Crystal & Symmetry & Case & Method & Result & experiment \\
\hline
YTe (yttrium monotelluride) & P6$_3$/mmc, #194 & - & r²SCAN+rVV10 & energy above the convex hull 62 meV/atom; cohesive energy 4.94 eV atom⁻¹; Fermi-level density of states 0.25 per eV per atom; bare linear specific-heat coefficient γ$_b$ 1.16 mJ/(mol K²); theoretical density 6.14 g/cc; SOC-corrected formation energy -1.508 eV atom⁻¹ & - \\
PtCoNi2Ge2 & P4mm & - & PBEsol+DMFT & linear specific heat coefficient γ 14.028 mJ/(mol K²) & - \\
Ce3O4Te & P4/mmm & - & r²SCAN+U & energy above the convex hull 0.0 meV/atom; Fermi-level density of states 0.89 per eV per atom; bare linear specific-heat coefficient γ$_b$ 16.88 mJ/(mol K²); theoretical density 6.89 g/cc; DOS at E$_F$ with SOC 0.90 per eV per atom & - \\
cotunnite-type strontium dihydride (SrH2) & - & - & PET-OMAD-S (machine-learned potential) & softest optical mode frequency at q = 0 (negative if unstable) 78.39 cm^-1; average linear CTE at 300 K 18.24 10⁻⁶/K; Gruneisen gamma at 300 K 1.280; heat capacity at 300 K under constant pressure 42.93 J/(mol K); entropy at 298.15 K 47.91 J/(mol K) & heat capacity = 9.61 cal/(mol K) (298.15 K), standard entropy = 50 J/(mol K) \\
Ni$_{15}$TiGe$_4$ & P4/mmm, #123 & - & r2SCAN & energy above the convex hull 1 meV/atom; cohesive energy 4.79 eV atom⁻¹; Fermi-level density of states 0.50 per eV per atom; bare linear specific-heat coefficient γ$_b$ 23.6 mJ/(mol K²); theoretical density 9.12 g/cc & - \\
AuCuLaGe$_2$ & I-4m2, #119 & - & r2SCAN & energy above the convex hull 3 meV/atom; cohesive energy 4.42 eV atom⁻¹; Fermi-level density of states 0.26 per eV per atom; bare linear specific-heat coefficient γ$_b$ 3.05 mJ/(mol K²); theoretical density 9.26 g/cc; SOC-corrected formation energy -0.630 eV atom⁻¹ & - \\
Al$_3$AgCu$_2$O$_6$ & C2/m, #12 & - & PET-OMAD-S (machine-learned potential) & average linear CTE at 300 K 7.308 10⁻⁶/K; Gruneisen gamma at 300 K 1.238; heat capacity at 300 K under constant pressure 219.0 J/(mol K); entropy at 298.15 K 208.4 J/(mol K) & - \\
Zn$_5$Rh$_5$Sr$_2$ & Pmmm, #47 & - & r2SCAN & energy above the convex hull 4 meV/atom; cohesive energy 3.61 eV atom⁻¹; Fermi-level density of states 0.41 per eV per atom; bare linear specific-heat coefficient γ$_b$ 11.6 mJ/(mol K²); theoretical density 8.09 g/cc & - \\
GaIr$_2$Ca$_2$ & Immm, #71 & - & r2SCAN & energy above the convex hull 0.0 meV/atom; cohesive energy 4.89 eV atom⁻¹; Fermi-level density of states 0.34 per eV per atom; bare linear specific-heat coefficient γ$_b$ 3.95 mJ/(mol K²); theoretical density 8.70 g/cc; SOC-corrected formation energy -0.624 eV atom⁻¹ & - \\
Sr2MnReN4 & Pmmn & - & r2SCAN & energy above the convex hull 35 meV/atom; cohesive energy 4.99 eV atom⁻¹; Fermi-level density of states 0.22 per eV per atom; bare linear specific-heat coefficient γ$_b$ 4.24 mJ/(mol K²); theoretical density 6.23 g/cc; SOC-corrected formation energy -0.795 eV atom⁻¹ & - \\
OsSi$_2$ (osmium disilicide) & Cmce, #64 & - & a learned potential, quasi-harmonic to first order, at constant pressure, without any electrons' part, on a structure that the potential relaxed and DFT didn't & constant-pressure heat capacity at 300 K from a machine-learning potential 63.0 J/(mol K) & - \\
ZrNbMo14 & Cmmm & - & r2SCAN & energy above the convex hull 26 meV/atom; cohesive energy 5.71 eV atom⁻¹; Fermi-level density of states 0.51 per eV per atom; bare linear specific-heat coefficient γ$_b$ 19.0 mJ/(mol K²); theoretical density 9.85 g/cc & - \\
AlAuCuPd & F-43m, #216 & - & r2SCAN & energy above the convex hull 38 meV/atom; cohesive energy 4.20 eV atom⁻¹; Fermi-level density of states 0.31 per eV per atom; bare linear specific-heat coefficient γ$_b$ 2.88 mJ/(mol K²); theoretical density 11.43 g/cc; SOC-corrected formation energy -0.463 eV atom⁻¹ & - \\
TiMg & Cmme, #67 & - & r2SCAN & energy above the convex hull 28 meV/atom; cohesive energy 3.17 eV atom⁻¹; Fermi-level density of states 0.50 per eV per atom; bare linear specific-heat coefficient γ$_b$ 2.38 mJ/(mol K²); theoretical density 3.08 g/cc & - \\
AlRu$_2$Si & P4/mmm, #123 & (110) surface plane, 4.1 Å film & PBEsol+DMFT & linear specific heat coefficient γ 10.560 mJ/(mol K²) & - \\
Mo$_2$PrSi$_2$C & P4/mmm, #123 & -1.5% biaxial strain in the (001) plane & PBEsol+DMFT & linear specific heat coefficient γ 7.926 mJ/(mol K²) & - \\